rVV10 predicts that trigonal BiSCl (space group P3m1) has a conventional cell volume of 84.77 Å³ and a number of formula units Z of 1.
SevenNet-l3i5 (machine-learned potential) gives orthorhombic In3Ni5 (space group Cmmm) a conventional cell volume of 231.0 Å³ and a number of atoms in the cell of 16.
MACE-MPA-0 (machine-learned potential) predicts that hexagonal Zr2Hf (space group P-6m2) has a conventional cell volume (Z = 1) of 68.63 Å³ and a volume per atom of 22.88 Å³.
DFT-HSE06 gives orthorhombic NbHf3CN3 (space group Pmmm) a conventional cell volume of 92.25 Å³, a number of formula units Z of 1 and a volume per atom of 11.53 Å³.
DFT-r2SCAN gives Li2PtPb (space group Fm-3m) a conventional cell volume of 253.8 Å³ and a number of atoms in the cell of 16.
DFT-r2SCAN gives Ba2Pd6PtSb (space group C2/m) a conventional cell volume of 456.4 Å³ and a number of atoms in the cell of 20.
DFT-r2SCAN predicts that Sc2Zn4AlGa3 (space group C222) has a conventional cell volume of 337.0 Å³ and a number of formula units Z of 2.
PBE+D3 predicts that CdSiO3 (space group P21/c) has a conventional cell volume (60 atoms) of 774.0 Å³.